Computed values

We ran r²SCAN+rVV10 shifted to the HSE06 gap on FrCmSe₄ (space group P4/nbm) and found that its n(E ⊥ c) at 589 nm is 3.20 and its refractive index for 589 nm light polarised parallel to the c-axis is 2.46.
When Cs₄CeAc₃S₈ (space group R-3m) is calculated with r²SCAN+rVV10 shifted to the HSE06 gap, the n(E ⊥ c) at 589 nm is 2.01 and the refractive index for 589 nm light polarised parallel to the c-axis is 1.95.
When HgAl₂O₄ (space group I-4) is calculated with r²SCAN shifted to the HSE06 gap, the n(E ⊥ c) at 589 nm is 1.86 and the refractive index for 589 nm light polarised parallel to the c-axis is 1.81.
We ran r²SCAN shifted to the HSE06 gap with spin–orbit coupling on LaBiS3 (space group P21/c) and found that its refractive index n for 589 nm light polarised at 23° to the c axis is 3.37, its nb(589 nm) is 4.07 and its refractive index for 589 nm light polarised at an angle of 28° to the a-axis is 4.08.
When Hf₃Ni₄As₄ (space group I-42m) is calculated with r²SCAN shifted to the HSE06 gap, the n(E ⊥ c) at 589 nm is 4.35 and the refractive index for 589 nm light polarised parallel to the c-axis is 4.22.
When Y₂SnI₂ (space group R-3m) is calculated with r²SCAN+rVV10 shifted to the HSE06 gap, the n(E ⊥ c) at 589 nm is 1.53 and the refractive index for 589 nm light polarised parallel to the c-axis is 3.38.
When In2S3 (space group Pbam) is calculated with r²SCAN+rVV10 shifted to the HSE06 gap, the refractive index at 589 nm for light polarized along a is 2.75, the nb(589 nm) is 2.78 and the refractive index for 589 nm light polarised parallel to the c-axis is 2.73. Experimentally, In2S3 (γ, P-3m1) has a refractive index of 2.84 (300 K, Sb-doped).
We ran r²SCAN shifted to the HSE06 gap on CaAgSb (space group Pnma) and found that its refractive index at 589 nm for light polarized along a is 4.56, its nb(589 nm) is 4.12 and its refractive index for 589 nm light polarised parallel to the c-axis is 4.98.
We ran r²SCAN+rVV10 shifted to the HSE06 gap on C₁₅H₁₁F₃N₂O₂Pd (space group Cc) and found that its nb(589 nm) is 1.84, its refractive index n for 589 nm light polarised at 3° to the c axis is 1.84 and its n(589 nm) nearly ⊥ bc is 1.95.
When ReTeSCl4 (space group I-4) is calculated with r²SCAN+rVV10 shifted to the HSE06 gap, the n(E ⊥ c) at 589 nm is 2.48 and the refractive index for 589 nm light polarised parallel to the c-axis is 2.41.
We ran r²SCAN shifted to the HSE06 gap with spin–orbit coupling on FrTl₂F₇ (space group Cmmm) and found that its refractive index at 589 nm for light polarized along a is 1.69, its nb(589 nm) is 1.67 and its refractive index for 589 nm light polarised parallel to the c-axis is 1.66.
We ran r²SCAN+rVV10 shifted to the HSE06 gap on Cs₃Pa₂UAs₆ (space group C2/m) and found that its refractive index along c* at a wavelength of 589 nm is 3.25, its nb(589 nm) is 4.02 and its refractive index at 589 nm for light polarized along a is 4.01.
When Cs₂Hg₂UTe₄ (space group P2/m) is calculated with r²SCAN+rVV10 shifted to the HSE06 gap, the n(589 nm) nearly ⊥ bc is 2.73, the nb(589 nm) is 3.40 and the refractive index n for 589 nm light polarised at 4° to the c axis is 4.13.
We ran r²SCAN+U shifted to the HSE06 gap on SnVF5 (space group Immm) and found that its refractive index at 589 nm for light polarized along a is 1.64, its nb(589 nm) is 1.66 and its refractive index for 589 nm light polarised parallel to the c-axis is 1.71.
We ran r²SCAN shifted to the HSE06 gap on TaP₂O₇ (space group P2₁) and found that its refractive index for 589 nm light polarised at an angle of 40° to the a-axis is 1.67, its nb(589 nm) is 2.03 and its refractive index n for 589 nm light polarised at 23° to the c axis is 2.21.
When Li₄CoSiO₆ (space group C2) is calculated with r²SCAN+U shifted to the HSE06 gap, the refractive index n for 589 nm light polarised at 6° to the c axis is 2.06, the n(589 nm) nearly ⊥ bc is 2.35 and the nb(589 nm) is 2.41.